{"compound": "Mg₂SeS", "space_group": "I4̄2d", "method": "HSEsol", "net magnetic moment [μB/formula unit]": 0.00}
{"compound": "MgHfO₃", "space_group": "R3c", "method": "PBE0", "total moment μ_tot [μB per formula unit]": 0.00}
{"compound": "PbScO2F", "space_group": "P4/mmm", "method": "r2SCAN meta-GGA", "magnetic moment [μB per formula unit]": 0.00}
{"compound": "alpha-Dy₂S₃", "method": "r2SCAN+rVV10", "remark": "4f moments left out", "magnetic moment per formula unit [μB]": 0.00}
{"compound": "SrTaO₂N", "space_group": "Ima2", "method": "HSE06 hybrid DFT", "total spin moment [μB/formula unit]": 0.00}
{"compound": "BaZnSbTe₄", "space_group": "P1̄", "method": "r2SCAN meta-GGA", "magnetic moment [μB/formula unit]": 0.00}
{"compound": "FePt", "space_group": "Pmma", "method": "HSEsol", "total magnetic moment per formula unit [μB]": 0.00}
{"compound": "MnFeB₂", "space_group": "Amm2", "method": "r2SCAN meta-GGA", "net moment [μB/formula unit]": 4.42}
{"compound": "GaAl₂C", "space_group": "P6₃/mmc", "method": "r2SCAN meta-GGA", "net magnetic moment [μB/formula unit]": 0.00}
{"compound": "Hf4NiSi", "space_group": "P4/mcc", "method": "r2SCAN meta-GGA", "remark": "the magnetic order is undecided", "M_tot per f.u. [μ_B]": 0.43}
{"compound": "Ag8Al7TaO16", "space_group": "P-3m1", "method": "r2SCAN meta-GGA", "magnetic moment [μB per formula unit]": 0.00}
{"compound": "Cu3FeO6", "space_group": "Ibca", "method": "r2SCAN+U", "remark": "the magnetic order is undecided", "net magnetic moment [μB/formula unit]": 1.0}
{"compound": "NaNiVF6", "space_group": "P42nm", "method": "PBE+U", "net magnetic moment [μB/formula unit]": 0.00}
{"compound": "SrNiP2O7", "space_group": "P21/c", "method": "r2SCAN+U", "net magnetic moment [μB per formula unit]": 0.00}
{"compound": "Zr₂RhCo", "space_group": "R3̄m", "method": "HSE06 hybrid DFT", "total spin moment [μB/formula unit]": 0.00}
{"compound": "Mn₄AuGaC₂", "space_group": "P6̄m2", "method": "r2SCAN meta-GGA", "total magnetic moment [μB/formula unit]": 0.00}
{"compound": "Pb₈S₁₁", "space_group": "C2", "method": "optB86b-vdW", "net magnetic moment [μB per formula unit]": 0.00}
{"compound": "NbOF₃", "space_group": "C2", "method": "r2SCAN+rVV10", "magnetic moment [μB/formula unit]": 0.00}
{"compound": "WFePt₂", "space_group": "I4/mmm", "method": "HSE06 hybrid DFT", "total magnetic moment [μB/formula unit]": 2.05}
{"compound": "LuAgMnO₄", "space_group": "Pbcm", "method": "r2SCAN meta-GGA", "remark": "another spin order may be lower", "M_tot per f.u. [μ_B]": 3.00}
{"compound": "Sm(OH)₂Br", "space_group": "P2₁/m", "method": "HSE06+D3", "remark": "4f moments left out", "magnetic moment [μB/formula unit]": 0.00}
{"compound": "VPd₂", "space_group": "Pnma", "method": "r2SCAN meta-GGA", "net moment per formula unit [μB]": 0.00}
{"compound": "Mg₂Sc₃MnS₈", "space_group": "R3̄m", "method": "HSE06 hybrid DFT", "remark": "another spin order may be lower", "total magnetic moment [μB/formula unit]": 4.00}
{"compound": "CaGeP₂", "space_group": "I4̄2d", "method": "r2SCAN meta-GGA", "magnetic moment [μB per formula unit]": 0.00}